Calculations on LiAgRuH6 [P-6m2] with r2SCAN meta-GGA yield a conventional cell volume (Z = 1) of 92.53 Å³ and a volume per atom of 10.28 Å³.

Calculations on CdZn3S3Te [Cm] with PET-OMAD-S (machine-learned potential) yield a volume of the unit cell (16 atoms) of 361.3 Å³.

Calculations on LuAg16Ga7Al8Se32 [I-4] with HSEsol yield a cell volume of 3118 Å³ and a number of atoms in the cell of 128.

Calculations on Zn4P6N12S [I-43m] with r2SCAN meta-GGA yield a cell volume (46 atoms) of 544.9 Å³.